YGaI (P3̄m1) was studied in r2SCAN + SOC (remark: The undoped crystal's own electrons and holes change the coefficient by 10 μV/K or more up to 10²¹ per cm³ at 300 K, up to 10²¹ at 600 K and up to 10²¹ at 900 K, and the second set's often at heavier doping and lower temperature too. Those values, of which some even have their sign reversed, hang on the overlap, and on giving electrons and holes the same relaxation time. r2SCAN can close a real gap. HSE06 gives these bands no gap), where its undoped thermopower at 300 K with ∇T along a equals -52 uV/K, its undoped thermopower at 600 K with ∇T along a equals -73 uV/K, its undoped thermopower at 900 K with ∇T along a equals -81 uV/K, its thermopower S (undoped, c direction, 300 K) equals 14 uV/K, its thermopower S (undoped, c direction, 600 K) equals 12 uV/K and its thermopower S (undoped, c direction, 900 K) equals 9 uV/K. Within r2SCAN + SOC, BaAl₂Si₂ (Pnma) (remark: The undoped crystal's own electrons and holes change the coefficient by 10 μV/K or more up to 10²⁰ per cm³ at 300 K, up to 10²⁰ at 600 K and up to 10²¹ at 900 K, and the second set's often at heavier doping and lower temperature too. Those values, of which some even have their sign reversed, hang on the overlap, and on giving electrons and holes the same relaxation time. r2SCAN can close a real gap. HSE06 gives these bands no gap) is found to have an undoped thermopower at 300 K with ∇T along a of 8 uV/K, an undoped thermopower at 600 K with ∇T along a of 24 uV/K, an undoped thermopower at 900 K with ∇T along a of 49 uV/K, an undoped b-axis Seebeck coefficient at 300 K of -1 uV/K, an undoped b-axis Seebeck coefficient at 600 K of -33 uV/K and an undoped b-axis Seebeck coefficient at 900 K of -53 uV/K. ZnIn₂Te₄ (zinc indium telluride) (P4̄2m) was studied in r2SCAN + SOC (remark: The undoped crystal's own electrons and holes change the coefficient by 10 μV/K or more up to 10¹⁸ per cm³ at 900 K, and the second set's often at heavier doping and lower temperature too. Those values hang on the gap, and on giving electrons and holes the same relaxation time. r2SCAN usually makes a gap too narrow. HSE06 gives these bands a gap of 1.23 eV), where its undoped thermopower at 600 K with ∇T along a equals -356 uV/K, its undoped thermopower at 900 K with ∇T along a equals -292 uV/K, its thermopower S (undoped, c direction, 600 K) equals -517 uV/K and its thermopower S (undoped, c direction, 900 K) equals -358 uV/K. Cu₃NbTe₃S (R3m) was studied in HSE06 + SOC, where its intrinsic Seebeck coefficient at 900 K equals 382 uV/K.